Calculations on the Y-Ru-Ag compound Y5RuAg2 (space group Pbam, #55) with r2SCAN meta-GGA yield a formation energy of -0.28 eV/atom. Calculations on the Fe-Ir-Al compound FeIr4Al5 (space group P4/mmm, #123) with r2SCAN meta-GGA yield a bulk modulus of 243 GPa. Calculations on barium copper hafnium sulfide (Ba2Cu2HfS5) (space group C2/m, #12) with r2SCAN meta-GGA yield a nearest neighbours (Cu–S) of 2.31 Å, a nearest neighbours (Hf–S) of 2.55 Å and a nearest neighbours (Ba–S) of 3.05 Å. Calculations on Li6O(PO4)Br (space group F-43m, #216) with r2SCAN meta-GGA yield a strongest infrared line of 506 cm-1, a strongest infrared line's intensity of 2810 km/mol, a total infrared intensity of 6564 km/mol and a highest polar longitudinal frequency of 1084 cm-1. With HSE06 hybrid DFT, we obtain for B_Si substitutional impurity at the CoSi2(111)∥Si(111) interface, type-A orientation (1.95×10¹⁴ per cm²) (remark: another sort of site lies lower; a nearly equal site gives another shift; the contact is strongly strained; the reference site may not be converged; a lone dopant may differ; an idealized interface; the same calculation in r2SCAN failed its lab check) a segregation energy (from the interior of Si) of -0.59 eV, a segregation energy (from the interior of CoSi2) of -0.84 eV and a partition energy (inside CoSi2 less inside Si) of 0.25 eV. Calculations on indium vanadium chloride (In4VCl6) (space group P4/mnc, #128) with r2SCAN+U+rVV10 yield a mean Bader charge (In) of 0.77 e, a mean Bader charge (V) of 1.44 e and a mean Bader charge (Cl) of -0.76 e. Calculations on TiGeSe3 (space group Pnma, #62) with r2SCAN+rVV10 yield a mean Bader basin volume (Ti) of 9.6 Å³, a mean Bader basin volume (Ge) of 21.6 Å³ and a mean Bader basin volume (Se) of 29.1 Å³. Calculations on CaMg6NiO8 (space group P4/mmm) with r2SCAN+U yield a mean on site force constant (Ca) of 300 N/m, a mean on site force constant (Mg) of 164 N/m, a mean on site force constant (Ni) of 164 N/m and a mean on site force constant (O) of 181 N/m.